When cubic ZrRe₂₄Ga₄ intermetallic (I4̄3m, cubic) (face: (1 0 0)) is calculated with r2SCAN, the surface energy weighted by Wulff facet area fractions is 2.68 J/m², the fractional area of the dominant set of symmetry-equivalent faces on the Wulff polyhedron is 56 %, the equilibrium morphology flatness is 1, the elongation ratio of the Wulff shape is 1, the sphericity of the equilibrium crystal shape is 0.94 and the energy of formation of a 5 nm nanocrystal is 0.285 eV/atom.

When monoclinic Cs2 Cu2 S2 Se2 Sn1 (C2/c, monoclinic) is calculated with r2SCAN+rVV10, the surface energy weighted by Wulff facet area fractions is 0.28 J/m², the fractional area of the dominant set of symmetry-equivalent faces on the Wulff polyhedron is 43 %, the equilibrium morphology flatness is 1.04, the elongation ratio of the Wulff shape is 2.39, the sphericity of the equilibrium crystal shape is 0.84 and the energy of formation of a 5 nm nanocrystal is -0.736 eV/atom.

We ran r2SCAN on orthorhombic vanadium carbide V₃C (C222₁, orthorhombic) and found that its surface energy weighted by Wulff facet area fractions is 2.98 J/m², its fractional area of the dominant set of symmetry-equivalent faces on the Wulff polyhedron is 29 %, its equilibrium morphology flatness is 1.04, its elongation ratio of the Wulff shape is 1.04, its sphericity of the equilibrium crystal shape is 0.97 and its energy of formation of a 5 nm nanocrystal is -0.086 eV/atom.

When rhombohedral thorium carbide Th₂C (R3̄m, rhombohedral) is calculated with r2SCAN+D4, the surface energy weighted by Wulff facet area fractions is 1.15 J/m², the fractional area of the dominant set of symmetry-equivalent faces on the Wulff polyhedron is 35 %, the equilibrium morphology flatness is 1.43, the elongation ratio of the Wulff shape is 1, the sphericity of the equilibrium crystal shape is 0.91 and the energy of formation of a 5 nm nanocrystal is -0.033 eV/atom.

When hexagonal B3 O6 Ti1 (P6₃/m, hexagonal) is calculated with r2SCAN, the surface energy weighted by Wulff facet area fractions is 0.60 J/m², the fractional area of the dominant set of symmetry-equivalent faces on the Wulff polyhedron is 75 %, the equilibrium morphology flatness is 2.3, the elongation ratio of the Wulff shape is 1, the sphericity of the equilibrium crystal shape is 0.82 and the energy of formation of a 5 nm nanocrystal is -2.611 eV/atom.

We ran r2SCAN on tetragonal cesium gallium arsenide Cs₃Ga₁₃As₁₀ (P4₂/mmc, tetragonal) and found that its surface energy weighted by Wulff facet area fractions is 0.52 J/m², its fractional area of the dominant set of symmetry-equivalent faces on the Wulff polyhedron is 30 %, its equilibrium morphology flatness is 1, its elongation ratio of the Wulff shape is 1.01, its sphericity of the equilibrium crystal shape is 0.95 and its energy of formation of a 5 nm nanocrystal is -0.311 eV/atom.

We ran r2SCAN on monoclinic hafnium telluride Hf₂Te (C2/m, monoclinic) and found that its surface energy weighted by Wulff facet area fractions is 0.44 J/m², its fractional area of the dominant set of symmetry-equivalent faces on the Wulff polyhedron is 60 %, its equilibrium morphology flatness is 3.74, its elongation ratio of the Wulff shape is 1.37, its sphericity of the equilibrium crystal shape is 0.62 and its energy of formation of a 5 nm nanocrystal is -0.407 eV/atom.